DFT results

formula	space group	functional	remark	result
Al5PAs3Sb	#44	PBEsol	-	unit-cell volume 469.9 Å³; number of formula units Z 2
Sr2BiSbO6	R-3	vdW-DF	-	unit-cell volume (hexagonal axes) 484.4 Å³; number of atoms in the cell 30
TcTiS2Br2	#2	r2SCAN+rVV10	-	unit-cell volume (Z = 2) 260.5 Å³; volume per atom 21.71 Å³
RbO3Br	#160	WC	-	unit-cell volume (hexagonal axes, Z = 3) 269.2 Å³
cubic potassium hexachlorostannate	-	PET-OMat-S (machine-learned potential)	-	unit-cell volume 1078 Å³; number of atoms in the cell 36; volume per atom 29.96 Å³
Al2Pt3Sr3	#62	r²SCAN	-	unit-cell volume (32 atoms) 778.9 Å³; volume per atom 24.34 Å³
SiGe7	#38	PET-MAD-S 1.6 (machine-learned potential)	-	unit-cell volume 360.6 Å³; number of atoms in the cell 16
InIr2W	#123	r²SCAN	-	unit-cell volume (4 atoms) 63.22 Å³; volume per atom 15.81 Å³
Cr7SbO12	#8	PBE+U	-	unit-cell volume 428.0 Å³; number of formula units Z 2
ZnLi	Pm-3m	optB86b-vdW	-	unit-cell volume (Z = 1) 28.93 Å³
AlAg2Lu3	#164	r²SCAN	-	unit-cell volume (6 atoms) 132.4 Å³
Y2Al3	Cmcm	PBEsol	-	unit-cell volume (20 atoms) 433.4 Å³
Rb2GeSe3	#12	CHGNet 0.3.0 (machine-learned potential)	-	unit-cell volume 882.4 Å³; number of atoms in the cell 24
V5AlC2	Immm	PBEsol	-	unit-cell volume (16 atoms) 179.8 Å³; volume per atom 11.24 Å³
AlNiCu	#107	PBE	-	unit-cell volume 72.91 Å³; number of atoms in the cell 6
ZrTi2N3	P-6m2	r²SCAN	-	unit-cell volume 124.2 Å³; number of atoms in the cell 12; volume per atom 10.35 Å³
Bi3Sb3Se4S2Te3	P1	PET-OMat-S+D3(BJ) (machine-learned potential)	-	unit-cell volume 427.0 Å³; number of atoms in the cell 15
Ir7Fe5	#65	r²SCAN	-	unit-cell volume 321.6 Å³; number of formula units Z 2
PtRb2BrCl3	#38	r2SCAN+rVV10	-	unit-cell volume (14 atoms) 450.1 Å³
Ba2CaMgGe2	Pmc21	PET-OMAD-S (machine-learned potential)	-	unit-cell volume 356.6 Å³; number of formula units Z 2
PdRh3La2Ge4	#115	r²SCAN	-	unit-cell volume 188.4 Å³; number of formula units Z 1
α-manganese telluride	#194	HSE06	-	unit-cell volume (4 atoms) 100.2 Å³
GaAl3Mg10Ca2	#5	PBEsol	-	unit-cell volume 745.1 Å³; number of formula units Z 2
NiCo	#59	PBEsol	-	unit-cell volume 41.54 Å³; number of atoms in the cell 4; volume per atom 10.39 Å³
SrBa2PbTeSe3	Pm	optB88-vdW	-	unit-cell volume (Z = 1) 285.5 Å³
Tc2VTi	#123	r²SCAN	-	unit-cell volume (8 atoms) 113.4 Å³
InScEr2O	#123	PBEsol	doubtful	unit-cell volume (5 atoms) 98.23 Å³
CrMo2S2Se4	#156	LDA	not the ground state; doubtful	unit-cell volume (Z = 1) 168.4 Å³
Ba4AsSe2I	P2/m	r²SCAN	-	unit-cell volume 312.1 Å³; number of formula units Z 1; volume per atom 39.01 Å³
Sn2CuCdO6	#146	MACE-MPA-0 (machine-learned potential)	-	unit-cell volume (hexagonal axes) 378.7 Å³; number of atoms in the cell 30
Re3Ta5Sc6N16	#38	PBEsol	-	unit-cell volume (Z = 2) 644.4 Å³
Ru4PdSi5	P4/mmm	r²SCAN	-	unit-cell volume 126.8 Å³; number of atoms in the cell 10; volume per atom 12.68 Å³